Compound  Symmetry  System  Method  Remark  Surface energy [J m⁻²]
Fe12P7Zr2 (12-30)  P-6, #174  -  DFT-r2SCAN  -  2.0
BiInPt2 (21-30)  P-6m2, #187  -  DFT-r2SCAN  -  0.9
AgCaLaTe3 (010)  P2_1/m, #11  10.8-Å-thick slab  HISS+SOC  doubtful: it includes the strain energy of another functional's geometry  0.7
Cd3Hg2S4Se (100)  I-4m2, #119  -  DFT-r2SCAN  -  0.4
AgBiOSe (101)  P4/nmm, #129  11.0-Å-thick slab  MACE-MPA-0 (machine-learned potential)  -  0.5
GeS2Sr2Te2 (10-1)  P2_1/m, #11  -  r²SCAN+rVV10  -  0.3
K6O5Pb2 (203)  P-1, #2  outermost layer PbO, subsurface K12Pb2O8  DFT-r2SCAN  -  0.4
BaCd4Ge3 (102)  P4/mmm, #123  -  DFT-r2SCAN  -  0.5
ZnGa2S4  P-42m  (110) surface  r²SCAN+rVV10  -  0.8
PdSiTi (10-10)  P-62m, #189  14.7-Å-thick slab  DFT-HSE06  doubtful: it includes the strain energy of another functional's geometry  2.1
Ni5Sr (101)  Pnma, #62  -  DFT-r2SCAN  -  1.2
tin monotelluride (001)  Pnma, #62  outermost layer Sn, subsurface Te  r²SCAN+rVV10  -  0.3
L21 GaRu2Ta (110)  -  -  r²SCAN+rVV10  -  3.0
CoFe4 (312)  I4/m, #87  -  DFT-r2SCAN  -  2.8
FeCo4Ni2CuB4  Pm  (110) surface  DFT-r2SCAN  -  2.5
Ag3Sn2Te4 (22-1)  C2/c, #15  -  r²SCAN+rVV10  -  0.4
BaAg3Sb2  C2/m  (100) surface, 7.9 Å film  r²SCAN+SOC  doubtful: it includes the strain energy of another functional's geometry  0.7
Au4Cu5Si (010)  Cmmm, #65  -  DFT-r2SCAN  -  1.1
Ga3Ta (101)  I4/mmm, #139  outermost layer half a plane of Ga, subsurface Ga and Ta  DFT-r2SCAN  -  1.4
AsBaCu (001)  P2_13, #198  6.6-Å-thick slab  r²SCAN+SOC  doubtful: it includes the strain energy of another functional's geometry  0.6
MgO8Zn7 (21-30)  P3m1, #156  -  DFT-r2SCAN  -  1.2
AlCo3Y3 (010)  Cmcm, #63  outermost layer 2 Y, subsurface Co  DFT-r2SCAN  -  1.2
CoFe2MnPt2 (110)  P4mm, #99  7.4-Å-thick slab  DFT-PBEsol  -  2.5
Cl4Cs2O2Ru (100)  I4/mmm, #139  3.6-Å-thick slab  DFT-r2SCAN  -  0.2
O9Sn4Sr (01-11)  P321, #150  -  DFT-r2SCAN  perhaps lowered by a distortion  1.0
Co2Al5  P63/mmc  (0001) surface, no spin  DFT-r2SCAN  -  1.6
InSn3Sb  C2/m  (111) surface  r²SCAN+rVV10  -  0.7
PtRu (0001)  R-3m, #166  -  DFT-r2SCAN  -  1.3
Mg3Pd2Rh (110)  P4/mmm, #123  outermost layer Mg3Pd2Rh, subsurface Mg3Pd2Rh  DFT-r2SCAN  -  1.4
CdCs2GeTe4 (223)  C2/c, #15  -  r²SCAN+rVV10  perhaps lowered by a distortion  0.3
Bi14O20(SO4)  Cm  (20-1) surface  DFT-r2SCAN  -  0.3
Ba2LuTaS6  P21/c  (110) surface  DFT-r2SCAN  may be polar  0.6